PET-OMAD-S (machine-learned potential) run on tetragonal Ru4Ir5 [I4/mmm] (remark: without LO-TO splitting) finished: highest zone-center phonon frequency = 240 cm⁻¹
r2SCAN+rVV10 run on orthorhombic ZrAt2Cl [Cmcm] finished: states at the Fermi level = 0.22 per eV per atom
DFT-LDA run on orthorhombic CsRb3Au4O4 [Imm2] (remark: doubtful: it includes the strain energy of another functional's geometry) finished: formation energy = -0.94 eV per atom
r2SCAN meta-GGA run on orthorhombic CuAlS2 [Pmc2_1] finished: calculated least direct gap = 2.09 eV [measured: CuAlS2 (chalcopyrite, I-42d): band gap 3.49 eV (300 K, direct, electroreflectance)]
r2SCAN meta-GGA run on rhombohedral Mg4Ni3Pd [R-3m] finished: bulk modulus = 98 GPa
r2SCAN meta-GGA run on Y3Ag2Al4 [C2/m] (remark: metallic, and in good metals electrons carry most of the heat) finished: bulk over shear modulus = 1.52, longitudinal sound speed = 5.41 km/s, transverse sound speed = 3.20 km/s, mean sound speed = 3.55 km/s, Debye temperature = 380 K, minimum lattice thermal conductivity = 0.85 W/(m K)
HSE06 hybrid DFT run on monoclinic C2H6ClCuN7 [P2_1/c] finished: calculated least direct gap = 2.74 eV
MACE-MPA-0 (machine-learned potential) run on hexagonal ZrPtGa [P-62m] finished: volume = 17.9 Å³ per atom